Simulation summary

HfV<sub>2</sub>N [Cmmm, no. 65] by DFT (r2SCAN) => density 9.328 g/cm³, mean distance to the nearest neighbour 2.065 Å, lattice constant a 4.497 Å, lattice constant b 7.975 Å, lattice constant c 2.922 Å, mean distance from the V site to its 2 nearest neighbours 2.003 Å
Li<sub>6</sub>OsN<sub>4</sub> [P4<sub>2</sub>/nmc, no. 137] by DFT (PBEsol) => volume 9.6 Å³ per atom
Y2Se [Cmcm] by DFT (r2SCAN) => bulk modulus 62 GPa
Sn2TeSe6 [C2/m] by r2SCAN+rVV10 => hole density of states mass 1.1 m_e, effective density of valence states at 300 K 2.8e+19 per cm³, distance to the next valence band 0.58 eV